Simulation summary

Calculations on MgCs2I2Cl2 in I4/mmm with PBEsol yield a static relative permittivity of 8.7.

With r2SCAN, we obtain for SnGaCuNiLa in P4/nmm (remark: metallic, and in good metals electrons carry most of the heat) a B/G ratio of 3.19, a v_l of 4.23 km/s, a speed of sound (transverse waves) of 1.99 km/s, an average elastic wave velocity v_m of 2.24 km/s, a characteristic Debye temperature Θ of 248 K and a lower limit of lattice thermal conductivity of 0.63 W/(m·K).

With r2SCAN, we obtain for Sn2PdIrSc2Li2 in P-4m2 a heat of formation of -0.81 eV atom⁻¹.

With r2SCAN, we obtain for YTaIr2Al in I-4m2 an electric field gradient (EFG) V_zz at yttrium nuclei of 7.60 ×10²¹ V/m², an asymmetry parameter η of the Y EFG tensor of 0.00, an electric field gradient (EFG) V_zz at tantalum nuclei of 5.38 ×10²¹ V/m², an asymmetry parameter η of the Ta EFG tensor of 0.00, a size of the Ta NMR quadrupolar coupling C_Q of 412 MHz and a frequency of the uppermost Ta NQR line of 88.4 MHz.

Calculations on ordered CdSe0.5S0.5 in P3m1 with a thermal average over PBEsol's bands (fitted to HSE06's) yield an electron conductivity mass m*_c from the HSE06 band structure of 0.153 mₑ.

Calculations on PbGe3O8 in C2/m with PBEsol yield a volume per atom of 10.5 Å^3/atom.

Calculations on I4/m Nb5Te4(100) on Fm-3m Cu(110), fit 3 with r2SCAN+rVV10 yield a work of interfacial separation of 0.770 J/m2, a minimum distance across the interface d_min of 2.68 Å and a contact potential difference Φ(Nb5Te4) − Φ(Cu) of -0.474 eV.

With LDA, we obtain for Al3RhS6 in R-3 a calculated E_g^dir of 0.950 eV.